DFT results

formula  space group  system  theory  remark  result
SrZnO2  P3121  holes  HSE06 with spin–orbit coupling  -  highest power factor over relaxation time (300 K) 17 ×10¹⁰ W/(m K² s); highest power factor over relaxation time (600 K) 25 ×10¹⁰ W/(m K² s); highest power factor over relaxation time (900 K) 26 ×10¹⁰ W/(m K² s)
TaTiSi3C5  Cm  -  DFT-PBEsol  -  density of states within about 0.2 eV of the Fermi level 0.185 states/eV per atom
BCo$_{2}$GeLa  I4mm, #107  -  DFT-r2SCAN  -  reflectance (450 nm) 46 %; reflectance (550 nm) 41 %; reflectance (633 nm) 50 %; reflectance (650 nm) 51 %
Ca$_{3}$WO$_{6}$(10$\bar{1}$) [P2$_{1}$/c]/Si$_{3}$N$_{4}$(10$\bar{1}$0) [P6$_{3}$/m] interface  -  -  r²SCAN+rVV10 with HSE06 band edges  -  valence offset (film less substrate) -1.95 eV; conduction offset (film less substrate) -3.12 eV
P6/mmm NbB2(0001) on P31c Si3N4(10-10)  -  -  r²SCAN+rVV10 with HSE06 band edges  this method failed a lab check: a barrier's change between two metals on one substrate  electron barrier 3.84 eV; hole barrier 2.30 eV
HfO2  Pca21  Li migration by the interstitial mechanism, polar orthorhombic, charge +1  DFT-HSE06  -  migration barrier (along [0 0 1]) 1.17 eV
As$_{6}$Bi$_{16}$GdTe$_{18}$Y  P1, #1  -  r²SCAN+rVV10  -  volume 33 Å³ per atom
Na2MgTeS4  Imma  -  DFT-r2SCAN  -  energy above hull 74 meV/atom; cohesive energy 3.20 eV/atom; density 3.25 g/cm³; formation energy with spin-orbit coupling -0.951 eV/atom
tetragonal BH$_{4}$Na  P4$_{2}$/nmc, #137  Si at the B position  r²SCAN with HSE06 band edges  further charges may be stable  transition level above valence band (+1/-1) 5.16 eV; transition level below conduction band (+1/-1) 2.46 eV
Ni2W2S3Se5  P3m1  -  PBEsol+DMFT  -  largest lasting moment of a d shell in the paramagnet 0.095 μB; largest instantaneous moment of a d shell 1.100 μB; mass enhancement of the quasiparticles 1.078
gamma-BaO$_{6}$P$_{2}$  -  -  DFT-r2SCAN  -  bulk over shear modulus 2.29; longitudinal sound speed 4.91 km/s; transverse sound speed 2.58 km/s; mean sound speed 2.88 km/s; Debye temperature 356 K; minimum lattice thermal conductivity 0.96 W/(m K)
Cd3HgZn4Te8  R3m  -  DFT-PBEsol  -  hole mass (harmonic mean over directions) 0.147 m_e
CdF$_{6}$NiRb$_{2}$  Fm$\bar{3}$m, #225  -  r²SCAN+U  -  mean spins with what they induce (Ni) 2 μB
F$_{3}$H$_{2}$O$_{2}$PbV  P$\bar{1}$, #2  -  r²SCAN+U+rVV10  -  hole mass (at 5° from c) 4.6 m_e; hole mass (at 11° from b) 12 m_e
PtZn$_{4}$Zr$_{5}$  P4/mmm, #123  -  DFT-r2SCAN  -  states at Fermi level with spin-orbit coupling 0.59 per eV per atom; cohesive energy with spin-orbit coupling 4.34 eV/atom
Ag$_{2}$Al$_{2}$SSe$_{3}$  C2, #5  -  DFT-r2SCAN  -  highest mode slope 9.8 cm-1/GPa; highest mode Gruneisen parameter 1.29; bulk modulus 55 GPa